tetragonal KMnTe2 [No. 119]; optB88-vdW; volume of the unit cell: 260.3 Å³; number of formula units Z: 2
triclinic CsTa8Te12 [No. 2]; r2SCAN+rVV10; volume of the unit cell (42 atoms): 1256 Å³; volume per atom: 29.90 Å³
tetragonal TiFe3N [No. 123]; GGA-PBE; volume of the unit cell: 56.05 Å³; number of formula units Z: 1; volume per atom: 11.21 Å³
cubic perovskite CsGeCl3; PET-OMat-S (machine-learned potential); volume of the unit cell: 152.8 Å³; number of atoms in the cell: 5
bcc Ag; PET-OMat-S (machine-learned potential); volume of the unit cell: 35.81 Å³; number of atoms in the cell: 2
trigonal CaMg2Sb2 [No. 164]; r²SCAN; volume of the unit cell (Z = 1): 142.6 Å³
In2BiSe2S2 [Imma]; GGA-PBEsol; volume of the unit cell (Z = 4): 759.7 Å³
orthorhombic Nb2S5 [No. 51]; r²SCAN; volume of the unit cell (14 atoms): 316.1 Å³
rhombohedral Sb4S3SeTe2 [No. 160]; r2SCAN+D3(BJ)-ATM; volume of the unit cell (hexagonal axes): 823.6 Å³; number of formula units Z: 3
Cu3C [P6322]; vdW-DF-C09; volume of the unit cell (Z = 2): 85.52 Å³
monoclinic Hf2MnSi2 [No. 12]; r²SCAN; volume of the unit cell (Z = 4): 322.6 Å³
TiHf3O8 [Cmmm]; PET-MAD-S 1.6 (machine-learned potential); volume of the unit cell: 287.7 Å³; number of formula units Z: 2; volume per atom: 11.99 Å³